DFT results

| formula | symmetry | system | theory | remark | result |
|---|---|---|---|---|---|
| Li3Ca3Bi2Sb | P-62m, No. 189 | - | r2SCAN+SOC | - | SOC-corrected r2SCAN band gap 0.85 eV |
| MnGa2TeSe3 | P1, No. 1 | - | r2SCAN+rVV10 and PBEsol+U | - | wavenumber of the most intense infrared band 231 cm⁻¹; IR intensity of the most intense mode 238 km/mol; total integrated IR intensity 1296 km/mol; ω_LO,max 264 cm⁻¹ |
| Ba11Sb10 | Immm | - | HSE | - | calculated E_gap 0.1 eV |
| Pnma MoO3(100) on I-42d CuBSe2(101) | - | - | r2SCAN+rVV10 with HSE06 band edges | - | valence band offset (film relative to the substrate) -2.19 eV; conduction band offset (film relative to the substrate) -1.33 eV |
| BaCu2GeS4 | P3121 | (10-10) surface, ending in S over S and BaCu | r²SCAN | - | calculated electronic band gap of the surface 1.11 eV |
| wurtzite-derived orthorhombic ZnSnN2 | Pna2_1, No. 33 | - | r2SCAN+rVV10 | - | E_f -0.2 eV atom⁻¹ |
| amorphous Si45Al23Zn21Ba11 oxide | - | - | r2SCAN+rVV10 | a learned potential made the glass | harmonic specific heat at 100 K 0.241 J/g·K; harmonic specific heat at 150 K 0.354 J/g·K; harmonic specific heat at 200 K 0.446 J/g·K; harmonic specific heat at 250 K 0.521 J/g·K; harmonic specific heat at 300 K 0.583 J/g·K; harmonic specific heat at 400 K 0.672 J/g·K |
| Sc4RuRh3 | I4/mmm | - | r²SCAN | - | density of states at the Fermi energy 0.30 per eV per atom |
| hexagonal MoP | - | (11-20) plane strained biaxially by +2% | HSE | - | minimum optical phonon frequency ω_min at the Γ point (imaginary modes negative) 395.4 cm⁻¹ |
| amorphous SiYSrTiOx (Si:Y:Sr:Ti = 38:33:20:9) | - | - | HSE | a learned potential made the glass | calculated bandgap energy with band tails included 4.878 eV |
| KNaPb2Br6 | R3 | +2.4% uniaxial strain along [1-100], other dimensions held | GGA-PBEsol | - | minimum optical phonon frequency ω_min at the Γ point (imaginary modes negative) 38.60 cm⁻¹; average electronic part of the relative permittivity 4.200; mean long-wavelength refractive index 2.049 |
| YIrAl5 | P4/mmm, No. 123 | - | r²SCAN | - | electron–phonon coupling constant λ 0.25; partial λ of the lowest three phonon branches relative to λ_tot 26 %; superconducting transition temperature 0.00 K; anisotropic T_c 0.00 K; electronic specific heat coefficient γ including electron-phonon enhancement 4.8 mJ/(K² mol of formula units); total density of states at E_F (spin up + spin down) 0.23 per eV per atom |
| Tl2Hg3Te4 | C2/c | (001) surface | r2SCAN+rVV10 | - | surface energy γ 0.3 J/m2 |
| Hf2TaAl | P4/mmm, No. 123 | - | r²SCAN | - | V_zz at the Hf nucleus -16.7 ×10²¹ V/m²; asymmetry parameter η of the Hf EFG tensor 0.40; Hf NQCC (absolute value) 1358 MHz; maximum hafnium nuclear quadrupole resonance (NQR) frequency 286 MHz; V_zz at the Ta nucleus -13.9 ×10²¹ V/m²; asymmetry parameter η of the Ta EFG tensor 0.00 |
| ZnGa2Sn | Cmcm, No. 63 | 119Sn Mössbauer spectrum | r²SCAN | - | Sn isomer shift δ (vs. CaSnO3 or SnO2) 2.93 mm/s; Mössbauer quadrupole splitting of tin -0.08 mm/s; V_zz at the Sn nucleus 1.00 ×10²¹ V/m²; asymmetry parameter η of the Sn EFG tensor 0.08 |
| RbKGeSe3 | P-1, No. 2 | - | r2SCAN+rVV10 | - | mean atoms-in-molecules (AIM) basin volume for Rb 29.5 Å^3; mean atoms-in-molecules (AIM) basin volume for K 22.5 Å^3; mean atoms-in-molecules (AIM) basin volume for Ge 16.0 Å^3; mean atoms-in-molecules (AIM) basin volume for Se 41.8 Å^3 |